[r2SCAN] uranium platinum germanide (UPtGe) in #44: volume of the conventional unit cell = 240.6 Å³, number of formula units Z = 4, volume per atom = 20.05 Å³
[r2SCAN] ScSeF in #129: unit cell volume (Z = 2) = 91.09 Å³
[PET-OMat-S (machine-learned potential)] Fe2Co7Mn in P3m1: unit cell volume = 107.3 Å³, number of formula units Z = 1
[PBEsol] InAl3AsSb3 in #160: volume of the conventional unit cell (hexagonal axes, 24 atoms) = 691.5 Å³
[r2SCAN] ScNiZnAl in F-43m: conventional cell volume (16 atoms) = 233.9 Å³, volume per atom = 14.62 Å³
[r²SCAN+D3(BJ)] TiSe2S in #11: unit cell volume = 163.2 Å³, number of formula units Z = 2
[PBE] gallium aluminum antimonide (GaAlSb2) in #115: cell volume V (4 atoms) = 120.5 Å³
[MACE-MPA-0 (machine-learned potential)] palladium titanium germanide (PdTiGe2) in #25 (remark: doubtful: it relaxed to a cell whose proportions differ from the given one's by over 8%): volume of the unit cell (Z = 1) = 65.11 Å³
[r²SCAN+rVV10] PdSiSe3 in C2/m: cell volume V = 478.8 Å³, number of formula units Z = 4, volume per atom = 23.94 Å³
[LDA] ScAgZn2 intermetallic in #225: conventional cell volume (16 atoms) = 242.8 Å³
[optPBE-vdW] Bi5SbO8S in #1: cell volume V (Z = 1) = 281.3 Å³, volume per atom = 18.75 Å³
[r2SCAN] nickel osmium telluride (NiOsTe4) in #14: conventional cell volume (Z = 2) = 272.9 Å³